Compound; Space group; Case; Method; Remark; Smaller of the magnetic-ion shares of the valence and conduction band edge states in DMFT, taken as 0 when no gap exists or a wide band sets it [%]
Nb4Fe2Ge; No. 65; double counting: fixed, bands: r2scan, kelvin: 600; r2SCAN+DMFT at 600 K with a fixed double counting; -; 0.00
Ni2Pd5Te; No. 12; u: 7.1, double counting: fixed, bands: pbesol, kelvin: 600; PBEsol+DMFT at 600 K with U = 7.1 eV and a fixed double counting; -; 0.00
Zr4Mn7Be; No. 164; double counting: fixed, bands: r2scan, kelvin: 600; r2SCAN+DMFT at 600 K with a fixed double counting; -; 0.00
Ti3Mn3O; No. 227; double counting: fixed, bands: pbesol, kelvin: 600; PBEsol+DMFT at 600 K with a fixed double counting; -; 0.00
ZrMnSi; No. 62; -; PBEsol+DMFT at 600 K with a fixed double counting; -; 0.00
CaNi3Zn2; Cmmm; double counting: fixed, bands: r2scan, kelvin: 600; r2SCAN+DMFT at 600 K with a fixed double counting; -; 0.00
FeInTh2AsO5; P21/m; j: 0.7, double counting: following, bands: r2scan, kelvin: 600; r2SCAN+DMFT at 600 K with J = 0.7 eV; -; 0.00
Ni2Pd3B; No. 212; double counting: fixed, bands: pbesol, kelvin: 600; PBEsol+DMFT at 600 K with a fixed double counting; -; 0.00
Heusler Co2FeGe; -; j: 0.4, double counting: fixed, bands: pbesol, kelvin: 600; PBEsol+DMFT at 600 K with J = 0.4 eV and a fixed double counting; -; 0.00
beta1-NiZn; P4/mmm; -; r2SCAN+DMFT at 600 K with a fixed double counting; -; 0.00
Er4MgMn; F-43m; double counting: fixed, bands: r2scan, kelvin: 600; r2SCAN+DMFT at 600 K with a fixed double counting; 4f levels left out; 0.00
NiPd2Cu; Fm-3m; double counting: fixed, bands: pbesol, kelvin: 600; PBEsol+DMFT at 600 K with a fixed double counting; -; 0.00